First-principles data

cubic magnesium titanium hydride (Mg$_7$TiH$_{16}$) (space group Fm-3m) / r²SCAN / maximum spin moment within an atomic sphere 0.82 μB
tetragonal Sr$_2$InSn intermetallic (space group P4/mmm) / r²SCAN / DOS(E$_F$) (with SOC) 0.44 per eV per atom
orthorhombic Ba$_5$Sr$_6$ intermetallic (space group Immm) / r²SCAN / ⟨q$_{Bader}$⟩(Ba) 0.25 e / ⟨q$_{Bader}$⟩(Sr) -0.21 e
tetragonal strontium copper antimonide (SrCu$_4$Sb$_2$) (space group P4$_2$/mnm) / r²SCAN / plasma frequency ω$_p$ 3.57 eV / rms electron group velocity at E$_F$ 5.78 ×10⁵ m/s / ρλ 24.0 ×10⁻¹⁶ Ω m² / smallest intraband plasma frequency 3.18 eV / maximum plasma frequency 4.24 eV / ρλ along the most favorable axis 17.2 ×10⁻¹⁶ Ω m²
cubic silver cadmium fluoride (Ag$_3$Cd$_4$F$_{12}$) (space group Im-3) / r²SCAN / J$_s$ 0.039 T / spin polarization at E$_F$ -100 %
tetragonal lithium cobalt rhodium fluoride (LiCoRhF$_6$) (space group P4$_2$nm) / r²SCAN+U / calculated minimum direct energy gap 2.51 eV
monoclinic barium gold arsenide (BaAu$_2$As$_2$) (space group C2/m) / r²SCAN / DOS(E$_F$) (with SOC) 0.17 per eV per atom
TiPtSSe3 (space group Pm) / r²SCAN+D3(BJ) / shortest Ti–X distance (X in the first shell) 2.293 Å / distance from titanium to the furthest atom in its first coordination sphere 2.663 Å
tetragonal zirconium ruthenium zinc germanide (ZrRu$_4$Zn$_2$Ge) (space group P4/mmm) / r²SCAN / occupation n_4s per Ge atom 1.3 / centre of gravity of the occupied Ge 4s states with respect to the Fermi energy -9.56 eV / occupation n_4p per Ge atom 2.9 / centre of gravity of the occupied Ge 4p states with respect to the Fermi energy -4.10 eV
Hg6ZnS2Se5 (space group R3m), +1.12% shear strain between [0001] and [1-100] / r²SCAN / E$_{strain}$ 0.140 meV per atom / τ$_{shear}$ 0.146 GPa
rhombohedral VO (vanadium(II) oxide) (space group R-3), double counting: following, bands: r2scan, kelvin: 600 / r²SCAN+DMFT at 600 K, paramagnetic, with an assumed rate for phonons / dc resistivity ρ at T = 600 K (DMFT) 267 μΩ cm / thermoelectric power calculated within DMFT at 600 K -4 μV/K
scheelite-type erbium vanadate / r²SCAN / mean on-site interatomic force constant (IFC) for Er 201 N/m / mean on-site interatomic force constant (IFC) for V 719 N/m / mean on-site interatomic force constant (IFC) for O 240 N/m